DFT results

compound & space group & functional & conventional cell volume [Å³] & number of formula units Z \\
\hline
orthorhombic Rb$_2$W$_2$O$_7$ & Pbam, orthorhombic & r²SCAN & 337.9 & 2 \\